First-principles data

Formula & Space group & Method & Spin moment of Ce [μB] \\
\hline
CeIr$_{2}$ & #227 & DFT-PBE & 0.00 \\
CeRhAs & #62 & revPBE+D3 & 0.00 \\